DFT results

We ran r2SCAN on a neutral zinc-on-tin antisite (Zn_Sn) in ZnSnSi2O7 (C2/c, monoclinic) (44-atom supercell) and found that its average outward movement of the atoms coordinating the defect site is 0.029 Å and its maximum change in position of a host atom is 0.128 Å.
When a LiAlGe(110)/copper indium sulfide (101) stack is calculated with r²SCAN+rVV10, the interfacial work of separation is 1.30 J/m^2, the minimum atom–atom distance between film and substrate is 2.32 Å and the interfacial dipole is -0.942 eV.
When a TiRh3/aluminum nitride (000-1) Schottky contact is calculated with r²SCAN with HSE06 band edges (remark: this method failed its lab check), the φBn is 3.09 eV and the φBp is 2.52 eV.
When NaInTe2 (R-3m, rhombohedral) is calculated with HSE06 with spin-orbit coupling, the calculated energy gap is 0.35 eV.